Calculated properties

Q: What does r2SCAN give for NbPd2Pt [#59]?
A: The shear modulus is 76.4 GPa, the Young's modulus is 206 GPa, the Poisson ratio is 0.35, the density is 13.5 g/cm³, the hydrostatic bulk modulus is 228 GPa and the universal anisotropy index is 0.86.

Task: estimate the MACE-MPA-0 (machine-learned potential) result for Mg2SrS3 [#164].
Answer: volume 20.9 Å³ per atom

Task: estimate the r²SCAN+rVV10 with HSE06 band edges result for MgSe(100) grown on tetragonal BaTiO3(100).
Answer: valence offset (film less substrate) 2.20 eV and conduction offset (film less substrate) 1.45 eV

Q: What does r2SCAN give for a Zr5Si3 contact on Si(110), with interfacial Y?
A: The interface energy is 0.32 J/m².

Task: estimate the HSE06 + spin-orbit coupling result for positive charge carriers (holes) in Zn2In2S5 [#186].
Answer: Seebeck coefficient at 600 K (doping 1e+18 per cm³) 612 μV/K, Seebeck coefficient at 600 K (doping 1e+19 per cm³) 415 μV/K, Seebeck coefficient at 600 K (doping 1e+20 per cm³) 219 μV/K and Seebeck coefficient at 600 K (doping 1e+21 per cm³) 24 μV/K

Q: What does r²SCAN with HSE06 band edges give for a phosphorus-site vacancy (VP) in GaAl2P3 [#9] (site 4a at 0.37 0.42 0.13) (remark: further charges may be stable)?
A: The transition level above valence band (+3/+1) is 0.38 eV, the transition level below conduction band (+3/+1) is 1.91 eV, the transition level above valence band (+1/0) is 1.43 eV, the transition level below conduction band (+1/0) is 0.86 eV, the transition level above valence band (0/-1) is 1.53 eV and the transition level below conduction band (0/-1) is 0.76 eV.

Q: What does r²SCAN+rVV10 give for Sn3BiAs4 [#65]?
A: The interband ε2 (0.5 eV) is 178, the interband ε2 (0.75 eV) is 51, the interband ε2 (1 eV) is 20, the interband ε2 (1.25 eV) is 33, the interband ε2 (1.5 eV) is 59 and the interband ε2 (2 eV) is 36.

Q: What does r2SCAN give for YTiAl [#139]?
A: The shear modulus is 35 GPa and the Young's modulus is 91 GPa.

Q: What does r²SCAN+rVV10 give for C12H2AgBr2N4 [#2]?
A: The bulk over shear modulus is 2.00, the longitudinal sound speed is 3.41 km/s, the transverse sound speed is 1.87 km/s, the mean sound speed is 2.08 km/s, the Debye temperature is 262 K and the minimum lattice thermal conductivity is 0.71 W/(m K).

Task: estimate the HSEsol result for PdAuSb4 [#123].
Answer: density of states within about 0.4 eV of the Fermi level 0.327 states/eV per atom

Task: estimate the r2SCAN result for YSc3Fe [#221].
Answer: interband ε2 (0.5 eV) 45, interband ε2 (0.75 eV) 27, interband ε2 (1 eV) 17, interband ε2 (1.25 eV) 17, interband ε2 (1.5 eV) 18 and interband ε2 (2 eV) 18

Task: estimate the r²SCAN+U and HSE06 result for Fe2InSnO6 [P1].
Answer: strongest infrared line 269 cm-1, strongest infrared line's intensity 1002 km/mol, total infrared intensity 7817 km/mol and highest polar longitudinal frequency 670 cm-1

Task: estimate the r²SCAN+rVV10 result for Rb2NaAlCl6 [#225].
Answer: volume 25.1 Å³ per atom

Q: What does r2SCAN give for Y2Si [C2/m]?
A: The net magnetic moment is 0.00 μB per atom.

Q: What does MVS give for Zr3Ga5 [#47]?
A: The theoretical band gap is 0.00 eV.

Q: What does r2SCAN give for FrHg3F9 [#191]?
A: The reflectance (450 nm) is 6 %, the reflectance (550 nm) is 16 %, the reflectance (633 nm) is 28 % and the reflectance (650 nm) is 29 %.